Simulation summary

formula  symmetry  functional  result
Ba3Al4  Immm  PET-MAD-S 1.6 (machine-learned potential)  cell volume (Z = 2) 491.6 Å³
Rh5Nb  Cmmm  r²SCAN+SOC  cell volume (Z = 2) 171.2 Å³
NbVTa2  Fm-3m  r2SCAN  cell volume 270.4 Å³; number of formula units Z 4; volume per atom 16.90 Å³
Mn7LaO12  C2/m  PBE+U  cell volume (40 atoms) 436.8 Å³
Zn2InCrS5  Pc  r²SCAN+rVV10  cell volume 745.2 Å³; number of formula units Z 4
Ni3CdO6  R3  r²SCAN+U  cell volume (hexagonal axes, Z = 3) 298.2 Å³
Heusler InFeCo2  Fm-3m  PBE  cell volume (Z = 4) 213.6 Å³; volume per atom 13.35 Å³
Ra2AcSbO6  I4/m  r²SCANh  cell volume (20 atoms) 344.0 Å³; volume per atom 17.20 Å³
SnTiSr2O6  P4/mmm  PBE  cell volume 130.4 Å³; number of formula units Z 1; volume per atom 13.04 Å³
SrBa2NP  P4/mmm  PBEsol  cell volume 142.1 Å³; number of formula units Z 1; volume per atom 28.42 Å³
magnesium orthogermanate (Mg2GeO4)  Imma  r2SCAN  cell volume 572.9 Å³; number of atoms in the cell 56
Pd5S  P-1  r2SCAN  cell volume 89.28 Å³; number of formula units Z 1; volume per atom 14.88 Å³